Computed values

compound  space group  method  volume of the conventional unit cell (12 atoms) [Å³]
Rh4Ni3PtGe4  P-43m  r2SCAN meta-GGA  177.1